{"formula": "Cu2AgZn2Ga2", "sg": "C2/m", "xc": "r2SCAN", "density of states at the Fermi energy [per eV per atom]": 0.25}
{"formula": "Sc6C2Se3S", "sg": "C2/m", "xc": "r2SCAN", "density of states at the Fermi energy [per eV per atom]": 0.34}